wurtzite CuCl, (10-10) slab, slab thickness = 6.6 Å by LDA+U (remark: doubtful: it includes the strain energy of another functional's geometry) -> surface energy 0.24 J/m2
L12 La3In (Pm-3m), (100) surface by DFT-r2SCAN -> surface energy 0.80 J/m2
YRe2 (Fd-3m), (111) surface by DFT-PBE -> surface energy 2.07 J/m2
orthorhombic Tl5La3 (Cmcm), (1 1 0) slab by DFT-PBE -> surface energy 0.70 J/m2